Simulation summary

Within r2SCAN meta-GGA, Bi1 O3 Y3 (#12) is found to have a vibrational entropy (50 K) of 21.0 J/(mol K), a vibrational entropy (100 K) of 64.4 J/(mol K), a vibrational entropy (200 K) of 140.7 J/(mol K), a vibrational entropy (298 K) of 197.4 J/(mol K), a vibrational entropy (600 K) of 310.1 J/(mol K) and a vibrational entropy (1000 K) of 397.6 J/(mol K).

Co1 O6 U2 (#150) was studied in r²SCAN+U, where its vibrational entropy (50 K) equals 14.4 J/(mol K), its vibrational entropy (100 K) equals 52.2 J/(mol K), its vibrational entropy (200 K) equals 135.9 J/(mol K), its vibrational entropy (298 K) equals 203.4 J/(mol K), its vibrational entropy (600 K) equals 344.7 J/(mol K) and its vibrational entropy (1000 K) equals 455.4 J/(mol K).

Co1 Fe3 (#123) was studied in r2SCAN meta-GGA, where its vibrational entropy (50 K) equals 2.8 J/(mol K), its vibrational entropy (100 K) equals 19.6 J/(mol K), its vibrational entropy (200 K) equals 63.2 J/(mol K), its vibrational entropy (298 K) equals 96.8 J/(mol K), its vibrational entropy (600 K) equals 162.8 J/(mol K) and its vibrational entropy (1000 K) equals 212.8 J/(mol K).

Cu3 Se2 Ta1 Te2 (#35) was studied in r²SCAN+rVV10, where its vibrational entropy (50 K) equals 43.2 J/(mol K), its vibrational entropy (100 K) equals 116.8 J/(mol K), its vibrational entropy (200 K) equals 229.6 J/(mol K), its vibrational entropy (298 K) equals 304.0 J/(mol K), its vibrational entropy (600 K) equals 440.0 J/(mol K) and its vibrational entropy (1000 K) equals 541.6 J/(mol K).

Within r2SCAN meta-GGA, zeolite ABW-type LiZnAsO4·H2O is found to have a vibrational entropy (50 K) of 18 J/(mol K), a vibrational entropy (100 K) of 55 J/(mol K), a vibrational entropy (200 K) of 124 J/(mol K), a vibrational entropy (298 K) of 182 J/(mol K), a vibrational entropy (600 K) of 313 J/(mol K) and a vibrational entropy (1000 K) of 424 J/(mol K).

ordered Hf0.75Zr0.25O2 (#2) was studied in r2SCAN meta-GGA, where its vibrational entropy (50 K) equals 3.0 J/(mol K), its vibrational entropy (100 K) equals 12.3 J/(mol K), its vibrational entropy (200 K) equals 34.8 J/(mol K), its vibrational entropy (298 K) equals 54.9 J/(mol K), its vibrational entropy (600 K) equals 99.3 J/(mol K) and its vibrational entropy (1000 K) equals 135.6 J/(mol K).

Within r2SCAN meta-GGA, orthorhombic iron disulfide (FeS2) is found to have a vibrational entropy (50 K) of 0.9 J/(mol K), a vibrational entropy (100 K) of 6.9 J/(mol K), a vibrational entropy (200 K) of 30.0 J/(mol K), a vibrational entropy (298 K) of 52.2 J/(mol K), a vibrational entropy (600 K) of 98.7 J/(mol K) and a vibrational entropy (1000 K) of 135.9 J/(mol K). In experiments on FeS2 (Pnnm), the standard entropy is 53.87 J/(mol K) (marcasite, 298 K).

Within r2SCAN meta-GGA, C1 Ce2 N4 (#164) is found to have a vibrational entropy (50 K) of 9.1 J/(mol K), a vibrational entropy (100 K) of 37.1 J/(mol K), a vibrational entropy (200 K) of 95.9 J/(mol K), a vibrational entropy (298 K) of 143.5 J/(mol K), a vibrational entropy (600 K) of 243.6 J/(mol K) and a vibrational entropy (1000 K) of 325.5 J/(mol K).

Ir1 P1 Te1 (#14) was studied in r2SCAN meta-GGA, where its vibrational entropy (50 K) equals 5.7 J/(mol K), its vibrational entropy (100 K) equals 23.7 J/(mol K), its vibrational entropy (200 K) equals 57.6 J/(mol K), its vibrational entropy (298 K) equals 83.1 J/(mol K), its vibrational entropy (600 K) equals 132.3 J/(mol K) and its vibrational entropy (1000 K) equals 169.8 J/(mol K).

YNiIn2 (Cmcm) was studied in r2SCAN meta-GGA, where its vibrational entropy (50 K) equals 18.0 J/(mol K), its vibrational entropy (100 K) equals 58.0 J/(mol K), its vibrational entropy (200 K) equals 116.8 J/(mol K), its vibrational entropy (298 K) equals 154.4 J/(mol K), its vibrational entropy (600 K) equals 222.8 J/(mol K) and its vibrational entropy (1000 K) equals 273.6 J/(mol K).

N3 Ti4 (#65) was studied in r2SCAN meta-GGA, where its vibrational entropy (50 K) equals 2.1 J/(mol K), its vibrational entropy (100 K) equals 16.1 J/(mol K), its vibrational entropy (200 K) equals 62.3 J/(mol K), its vibrational entropy (298 K) equals 107.8 J/(mol K), its vibrational entropy (600 K) equals 210.7 J/(mol K) and its vibrational entropy (1000 K) equals 295.4 J/(mol K).

Within r2SCAN meta-GGA, Mg1 P2 Zn2 (#164) is found to have a vibrational entropy (50 K) of 13.5 J/(mol K), a vibrational entropy (100 K) of 48.0 J/(mol K), a vibrational entropy (200 K) of 109.5 J/(mol K), a vibrational entropy (298 K) of 153.5 J/(mol K), a vibrational entropy (600 K) of 237.0 J/(mol K) and a vibrational entropy (1000 K) of 300.0 J/(mol K).

ordered K0.75Li0.25Si (#62) was studied in r2SCAN meta-GGA, where its vibrational entropy (50 K) equals 9.4 J/(mol K), its vibrational entropy (100 K) equals 25.8 J/(mol K), its vibrational entropy (200 K) equals 50.6 J/(mol K), its vibrational entropy (298 K) equals 67.8 J/(mol K), its vibrational entropy (600 K) equals 101.0 J/(mol K) and its vibrational entropy (1000 K) equals 126.0 J/(mol K).

Within r2SCAN meta-GGA, Ge2 O7 Sr2 Zn1 (#113) is found to have a vibrational entropy (50 K) of 26 J/(mol K), a vibrational entropy (100 K) of 84 J/(mol K), a vibrational entropy (200 K) of 192 J/(mol K), a vibrational entropy (298 K) of 276 J/(mol K), a vibrational entropy (600 K) of 456 J/(mol K) and a vibrational entropy (1000 K) of 601 J/(mol K).

chalcopyrite silver indium selenide (AgInSe2) (#122) was studied in r²SCAN+rVV10, where its vibrational entropy (50 K) equals 39.6 J/(mol K), its vibrational entropy (100 K) equals 81.6 J/(mol K), its vibrational entropy (200 K) equals 140.0 J/(mol K), its vibrational entropy (298 K) equals 177.6 J/(mol K), its vibrational entropy (600 K) equals 246.0 J/(mol K) and its vibrational entropy (1000 K) equals 296.8 J/(mol K).

PrPdZn (P-62m) was studied in r2SCAN meta-GGA, where its vibrational entropy (50 K) equals 21.3 J/(mol K), its vibrational entropy (100 K) equals 57.3 J/(mol K), its vibrational entropy (200 K) equals 104.1 J/(mol K), its vibrational entropy (298 K) equals 132.9 J/(mol K), its vibrational entropy (600 K) equals 184.8 J/(mol K) and its vibrational entropy (1000 K) equals 222.9 J/(mol K).

Ba1 N8 O1 Si6 (#44) was studied in r2SCAN meta-GGA, where its vibrational entropy (50 K) equals 14 J/(mol K), its vibrational entropy (100 K) equals 45 J/(mol K), its vibrational entropy (200 K) equals 123 J/(mol K), its vibrational entropy (298 K) equals 200 J/(mol K), its vibrational entropy (600 K) equals 398 J/(mol K) and its vibrational entropy (1000 K) equals 581 J/(mol K).

Within r²SCAN+U, cubic perovskite thallium manganese fluoride (TlMnF3) is found to have a vibrational entropy (50 K) of 31.0 J/(mol K), a vibrational entropy (100 K) of 73.5 J/(mol K), a vibrational entropy (200 K) of 138.0 J/(mol K), a vibrational entropy (298 K) of 182.5 J/(mol K), a vibrational entropy (600 K) of 265.5 J/(mol K) and a vibrational entropy (1000 K) of 328.5 J/(mol K).

AgIn3As2S2 (P-4m2) was studied in r²SCAN+rVV10, where its vibrational entropy (50 K) equals 56.8 J/(mol K), its vibrational entropy (100 K) equals 127.2 J/(mol K), its vibrational entropy (200 K) equals 234.4 J/(mol K), its vibrational entropy (298 K) equals 307.2 J/(mol K), its vibrational entropy (600 K) equals 441.6 J/(mol K) and its vibrational entropy (1000 K) equals 542.4 J/(mol K).

ZnO (zinc oxide) (#156) was studied in r2SCAN meta-GGA, where its vibrational entropy (50 K) equals 3.6 J/(mol K), its vibrational entropy (100 K) equals 12.4 J/(mol K), its vibrational entropy (200 K) equals 29.6 J/(mol K), its vibrational entropy (298 K) equals 44.2 J/(mol K), its vibrational entropy (600 K) equals 75.0 J/(mol K) and its vibrational entropy (1000 K) equals 99.4 J/(mol K). Experimentally, ZnO (hexagonal, P63mc) has a standard entropy of 44 J/(mol K).

Within r2SCAN meta-GGA, Cu1 O14 P4 Ru2 (#2) is found to have a vibrational entropy (50 K) of 27 J/(mol K), a vibrational entropy (100 K) of 86 J/(mol K), a vibrational entropy (200 K) of 218 J/(mol K), a vibrational entropy (298 K) of 336 J/(mol K), a vibrational entropy (600 K) of 615 J/(mol K) and a vibrational entropy (1000 K) of 857 J/(mol K).

Within r2SCAN meta-GGA, Ge3 Pr2 Zn6 (#189) is found to have a vibrational entropy (50 K) of 51 J/(mol K), a vibrational entropy (100 K) of 156 J/(mol K), a vibrational entropy (200 K) of 315 J/(mol K), a vibrational entropy (298 K) of 417 J/(mol K), a vibrational entropy (600 K) of 605 J/(mol K) and a vibrational entropy (1000 K) of 744 J/(mol K).

Ca2 Co1 Ni1 O12 Si4 (#5) was studied in r²SCAN+U, where its vibrational entropy (50 K) equals 12 J/(mol K), its vibrational entropy (100 K) equals 60 J/(mol K), its vibrational entropy (200 K) equals 190 J/(mol K), its vibrational entropy (298 K) equals 308 J/(mol K), its vibrational entropy (600 K) equals 582 J/(mol K) and its vibrational entropy (1000 K) equals 816 J/(mol K).

Sb4 Se3 (#166) was studied in r²SCAN+rVV10, where its vibrational entropy (50 K) equals 59.5 J/(mol K), its vibrational entropy (100 K) equals 142.1 J/(mol K), its vibrational entropy (200 K) equals 249.9 J/(mol K), its vibrational entropy (298 K) equals 317.1 J/(mol K), its vibrational entropy (600 K) equals 437.5 J/(mol K) and its vibrational entropy (1000 K) equals 526.4 J/(mol K).